Ga2AlAsTe3 (No. 8) by HSE -> cell volume V (Z = 2) 403.8 Å³